Computed values

Cu3Mo13 in #38 was studied in PBEsol, where its unit cell volume equals 471.9 Å³, its number of atoms in the cell equals 32 and its volume per atom equals 14.75 Å³.
Within r2SCAN, Si5As2 in #12 is found to have a cell volume of 622.2 Å³ and a number of formula units Z of 4.
YNiZn4 in #187 was studied in r2SCAN, where its cell volume V equals 94.50 Å³ and its number of atoms in the cell equals 6.
AgCu2Sn4 in #166 was studied in r2SCAN, where its unit cell volume (hexagonal axes) equals 448.5 Å³ and its number of atoms in the cell equals 21.
Within LDA, fergusonite LaNbO4 in #15 is found to have a unit cell volume (Z = 4) of 316.3 Å³.
Within PBEsol, TiBiRu2O6 in #146 is found to have a unit cell volume (hexagonal axes, 30 atoms) of 345.4 Å³ and a volume per atom of 11.51 Å³.
Within r2SCANh, Li4Ti3O8 in C2/m is found to have a unit-cell volume of 283.5 Å³, a number of formula units Z of 2 and a volume per atom of 9.450 Å³.
SnS2 in #72 was studied in r2SCAN+D3(BJ), where its cell volume equals 350.0 Å³ and its number of formula units Z equals 4.